DFT results

ZnSe (100)/PrOBr (001); r2SCAN+rVV10 with HSE06 band edges (remark: 4f levels left out); valence band lineup (ZnSe measured from PrOBr) 2.05 eV; conduction band lineup (ZnSe measured from PrOBr) -0.99 eV
In2GaAlP4 (Pm), -1% uniaxial strain along [010]; r2SCAN meta-GGA (remark: without LO-TO splitting); highest phonon wavenumber at q = 0 (without LO–TO splitting) 423 cm⁻¹
Ga7BN8 (Cm); r2SCAN meta-GGA; phonon frequency ω of the mode with the highest Raman intensity 670 cm⁻¹; % of total integrated Raman intensity in the dominant peak 12; scattering efficiency of the most intense Raman band 89 ×10⁻⁹ per cm per sr; sum of the scattering efficiencies of all Raman lines 710 ×10⁻⁹ per cm per sr; average electronic dielectric constant 5.44
tetragonal tungsten bronze Ba₃Nb₅O₁₅; r2SCAN meta-GGA; elastic constant C11 292 GPa; elastic constant C12 103 GPa; elastic constant C13 82.4 GPa; elastic constant C33 433 GPa; elastic constant C44 77.0 GPa; elastic constant C66 108 GPa